Simulation summary

| crystal | space group | functional | result |
|---|---|---|---|
| Bi₂SnTe₅ | C2 | r2SCAN+rVV10 | unit cell volume 5446 Å³; number of atoms in the cell 160; volume per atom 34.04 Å³ |
| InGaAlP₃ | C222₁ | GFN1-xTB (tight binding) | unit cell volume (24 atoms) 553.0 Å³ |
| Zr2Ta5 | I4/mmm | GAM | unit cell volume 277.1 Å³; number of atoms in the cell 14 |
| wurtzite BeO | P63mc | B3LYP | unit cell volume 27.64 Å³; number of atoms in the cell 4 |
| FeCu4CoAl6 | Amm2 | hybrid DFT (HSE06) | unit cell volume 298.9 Å³; number of formula units Z 2 |
| V3C | Pnma | DFT (r2SCAN) | unit cell volume 174.2 Å³; number of atoms in the cell 16; volume per atom 10.89 Å³ |
| Ba₃CaTe₂Se₂ | Cmmm | hybrid DFT (HSE06) | unit cell volume 603.2 Å³; number of formula units Z 2 |
| CsV₄O₈ | Cm | DFT (r2SCAN) | unit cell volume 414.2 Å³; number of atoms in the cell 26 |